Calculations on La$_{2}$PbHfO$_{6}$ in R$\bar{3}$, No. 148 with DFT-PBEsol yield a conventional cell volume (hexagonal axes) of 479.4 Å³, a number of atoms in the cell of 30 and a volume per atom of 15.98 Å³.

With rev-vdW-DF2, we obtain for Sr$_{2}$NBr (strontium nitride bromide) in R$\bar{3}$m, No. 166 a conventional cell volume (hexagonal axes) of 297.0 Å³ and a number of atoms in the cell of 12.

Calculations on SiSn in P6$_{3}$mc, No. 186 with DFT-PBEsol yield a conventional cell volume of 430.9 Å³ and a number of atoms in the cell of 16.

With SevenNet-0 (machine-learned potential), we obtain for SrPtAgGe$_{2}$ in I$\bar{4}$m2, No. 119 a conventional cell volume of 212.6 Å³ and a number of atoms in the cell of 10.